When yttrium gold gallium germanide (Y2Au4Ga3Ge) [No. 115] is calculated with r²SCAN, the absorption cross section per particle volume (C_abs/V) for a small sphere immersed in water, 400 to 700 nm is 20 μm²/μm³ and the absorption cross section per particle volume (C_abs/V) for a small sphere immersed in water, 700 to 1350 nm is 5.8 μm²/μm³. When NdFe4Al8 intermetallic [No. 139] is calculated with r²SCAN, the absorption cross section per particle volume (C_abs/V) for a small sphere immersed in water, 400 to 700 nm is 14 μm²/μm³ and the absorption cross section per particle volume (C_abs/V) for a small sphere immersed in water, 700 to 1350 nm is 5.5 μm²/μm³. When CrPd2Ag [P4/mmm] is calculated with r²SCAN, the absorption cross section per particle volume (C_abs/V) for a small sphere immersed in water, 400 to 700 nm is 21 μm²/μm³ and the absorption cross section per particle volume (C_abs/V) for a small sphere immersed in water, 700 to 1350 nm is 5.4 μm²/μm³. We ran r²SCAN on PdCu2Au2Zn2 intermetallic [No. 12] and found that its absorption cross section per particle volume (C_abs/V) for a small sphere immersed in water, 400 to 700 nm is 27 μm²/μm³ and its absorption cross section per particle volume (C_abs/V) for a small sphere immersed in water, 700 to 1350 nm is 2.5 μm²/μm³.